First-principles data

CeRh3 [Pm-3m] was studied in r2SCANh, where its conventional cell volume (Z = 1) equals 64.76 Å³.